Q: What does r²SCAN give for Sc6ZnS4 (space group Cmcm)?
A: The permittivity at 633 nm (ε1) is -6.0 and the permittivity at 633 nm (ε2) is 11.

Q: What does r²SCAN give for Ba4Ga5 (space group P63/mmc) (remark: metallic, and in good metals electrons carry most of the heat)?
A: The bulk over shear modulus is 1.30, the longitudinal sound speed is 3.36 km/s, the transverse sound speed is 2.07 km/s, the mean sound speed is 2.28 km/s, the Debye temperature is 218 K and the minimum lattice thermal conductivity is 0.43 W/(m K).

Q: What does HSE06 give for the gallium-vacancy pair (Ga(Zn)–V(Zn)) in ZnGaInO4 (space group P2/m) (chemically ordered alloy)?
A: The binding energy (positive if they attract) (Fermi level at mid-gap) is 0.89 eV and the binding energy (positive if they attract) (Fermi level at the conduction band's bottom) is 0.89 eV.

Task: estimate the r²SCAN result for the (1 0 1) face of YBiAs2O8 (space group I-4m2) (terminated by Y over 2 O, from the bulk band edges).
Answer: surface ionization energy 5.52 eV

Task: estimate the r²SCAN+rVV10 result for MnC6H2O4N2·2H2O (space group P-1).
Answer: elastic constant (C44) 17.8 GPa, elastic constant (C55) 37.2 GPa, elastic constant (C66) 14.3 GPa, elastic constant (C14) 10.7 GPa, elastic constant (C15) -35.7 GPa and elastic constant (C16) -17.5 GPa

Q: What does r²SCAN give for Zn3AgRb4F12 (space group Im-3m)?
A: The states at the Fermi level is 0.24 per eV per atom.

Task: estimate the r²SCAN result for Ag6YCa (space group C2/m).
Answer: states at the Fermi level 0.44 per eV per atom

Q: What does HISS give for the (0 0 1) face of SnZrO4 (space group C2/c) (7.6 Å thick)?
A: The surface ionization energy is 8.05 eV.

Task: estimate the r²SCAN+U result for NiYO3 (space group R-3c).
Answer: nearest neighbours (Ni–O) 1.93 Å and nearest neighbours (Y–O) 2.23 Å

Task: estimate the r²SCAN result for a neutral scandium monovacancy (V(Sc)) in L12 Al3Sc (Sc-rich).
Answer: unrelaxed formation energy 2.69 eV and change of net moment 0.0 μB

Q: What does r²SCAN give for RuSc4Te (space group P21/m)?
A: The magnetic moment is 0.00 μB per atom.

Q: What does r²SCAN give for Ni2MnHf2 (space group Immm)?
A: The formation energy is -0.37 eV per atom.

Q: What does r²SCAN give for CrTaB4 (space group P6/mmm)?
A: The plasma frequency is 3.67 eV, the rms Fermi velocity is 4.73 ×10⁵ m/s, the resistivity times mean free path is 19.7 ×10⁻¹⁶ Ω m², the lowest plasma frequency is 3.33 eV, the highest plasma frequency is 3.83 eV and the resistivity times mean free path along best axis is 18.0 ×10⁻¹⁶ Ω m².

Task: estimate the r²SCAN result for V2Cu3Bi4O14 (space group P-1).
Answer: energy above hull 0.0 meV/atom, cohesive energy 4.63 eV/atom, density 7.27 g/cm³ and formation energy with spin-orbit coupling -1.512 eV/atom

Task: estimate the r²SCAN with HSE06 band edges result for a substitutional silicon impurity at the gallium site (Si(Ga)) in Ga2CuAgSe4 (space group I-4) (Wyckoff position 2b at (0, 0, 0.5)).
Answer: transition level above valence band (+1/0) 1.30 eV and transition level below conduction band (+1/0) 0.01 eV

Q: What does r²SCAN give for In4Sn3 (space group P21/m)?
A: The electrons per atom (filled shells, Sn 5p) is 2.4 and the band centre from the Fermi level (filled shells, Sn 5p) is -2.97 eV.

Task: estimate the r²SCAN+SOC result for Cs2PBr5 (space group I4mm).
Answer: valence spin splitting 0.00 meV and conduction spin splitting 0.00 meV

Task: estimate the r²SCAN+U result for CrPaTaO6 (space group C2/c).
Answer: electron effective mass 9.10 electron masses

Task: estimate the r²SCAN result for Fe4Ta4Si7 (space group I4/mmm).
Answer: largest spin moment within a sphere 1.58 μB, mean spin splitting in the top 1 eV of filled states 0.051 eV, mean spin splitting in the bottom 1 eV of empty states 0.054 eV, largest spin polarisation of a current 5 % and best other order less best altermagnet 7.4 meV per magnetic atom

Q: What does r²SCAN+rVV10 give for Fm-3m aluminum(100) on I4/mmm Rb2HgO2(001), fit 2 (remark: this method failed a lab check: work of separation)?
A: The work of separation is 0.246 J/m².

Task: estimate the r²SCAN+rVV10 result for Sc4SeS4 (space group Cm).
Answer: density 3.62 g/cm³, energy above competing phases 24 meV/atom, cohesive energy 5.71 eV/atom and states at Fermi level 0.39 per eV per atom

Task: estimate the HSE06+D3 result for C2H12N12O4 (space group C2/c).
Answer: theoretical smallest direct gap 3.500 eV

Q: What does HSE06 give for Cr2MoWC2 (space group Pm)?
A: The formation energy is 0.30 eV per atom.

Q: What does r²SCAN give for Ti5C4As (space group P63/mmc)?
A: The formation energy is -0.99 eV per atom.

Q: What does r²SCAN give for Y3NaSiS7 (space group P63) (temperature: 600 K)?
A: The median free path (heat carriers) is 12 nm, the median speed (heat carriers) is 3.0 km/s and the median lifetime (heat carriers) is 3.7 ps.

Task: estimate the r²SCAN result for Nb4Cr (space group C2/m).
Answer: density 8.409 g/cm³, mean distance to the nearest neighbour 2.687 Å, lattice constant a 13.06 Å, lattice constant b 4.413 Å, lattice constant c 2.937 Å and β of the conventional cell 98.79 °

Task: estimate the r²SCAN+rVV10 with HSE06 band edges result for O vacancy in Na2SiO2(OH)2·4H2O (space group P-1) (site 2i at 0.38 0.15 0.16) (remark: further charges may be stable).
Answer: transition level above valence band (+2/0) 2.15 eV and transition level below conduction band (+2/0) 4.25 eV

Q: What does r²SCAN+U give for MnNa5O4 (space group Pmn21)?
A: The mean Bader basin volume (Na) is 8.9 Å³, the mean Bader basin volume (Mn) is 11.3 Å³ and the mean Bader basin volume (O) is 19.4 Å³.

Task: estimate the r²SCAN+rVV10 result for C12H9BrN4O (space group P-1).
Answer: electron density of states mass 4.8 m_e, effective density of conduction states at 300 K 2.6e+20 per cm³, distance to the next conduction band 0.12 eV, hole mass 2.4 m_e, hole density of states mass 7.2 m_e and effective density of valence states at 300 K 4.9e+20 per cm³

Task: estimate the r²SCAN result for Er2Au5F21 (space group P-1).
Answer: distance to the next valence band 0.00 eV

Task: estimate the HSE06 result for CdPb2S2Se (space group P-3m1) (at 3 gigapascals).
Answer: theoretical band gap 1.04 eV

Q: What does DD-RSH-CAM give for a substitutional fluorine impurity at the oxygen site (F(O)) in rutile TiO2 (space group P42/mnm) (remark: further charges may be stable)?
A: The transition level above valence band (+1/0) is 3.14 eV.